We ran DFT-r2SCAN on tetragonal Au2PtIn (I-4m2) and found that its reflectance (λ = 450 nm) is 51 %, its reflectance (λ = 550 nm) is 51 %, its reflectance (λ = 633 nm) is 50 % and its reflectance (λ = 650 nm) is 51 %.

We ran DFT-r2SCAN on Y5Ir4Au (P4/mmm) and found that its reflectance (λ = 450 nm) is 34 %, its reflectance (λ = 550 nm) is 49 %, its reflectance (λ = 633 nm) is 67 % and its reflectance (λ = 650 nm) is 69 %.

When ScIr3B (Pm-3m) is calculated with DFT-r2SCAN, the reflectance (λ = 450 nm) is 54 %, the reflectance (λ = 550 nm) is 47 %, the reflectance (λ = 633 nm) is 41 % and the reflectance (λ = 650 nm) is 40 %.

We ran DFT-r2SCAN on tetragonal YCu4Au8 (I4/mmm) and found that its reflectance (λ = 450 nm) is 51 %, its reflectance (λ = 550 nm) is 58 %, its reflectance (λ = 633 nm) is 73 % and its reflectance (λ = 650 nm) is 75 %.

When orthorhombic Sc3Mg2Cu3 (Immm) is calculated with DFT-r2SCAN, the reflectance (λ = 450 nm) is 42 %, the reflectance (λ = 550 nm) is 56 %, the reflectance (λ = 633 nm) is 62 % and the reflectance (λ = 650 nm) is 63 %.

When Cu6AuGa2 (Immm) is calculated with DFT-r2SCAN, the reflectance (λ = 450 nm) is 57 %, the reflectance (λ = 550 nm) is 69 %, the reflectance (λ = 633 nm) is 79 % and the reflectance (λ = 650 nm) is 80 %.

When cubic LaAg2Zn (Fm-3m) is calculated with DFT-r2SCAN, the reflectance (λ = 450 nm) is 37 %, the reflectance (λ = 550 nm) is 63 %, the reflectance (λ = 633 nm) is 70 % and the reflectance (λ = 650 nm) is 70 %.

We ran DFT-r2SCAN on Y2GaSn2 (C2/m) and found that its reflectance (λ = 450 nm) is 51 %, its reflectance (λ = 550 nm) is 50 %, its reflectance (λ = 633 nm) is 50 % and its reflectance (λ = 650 nm) is 50 %.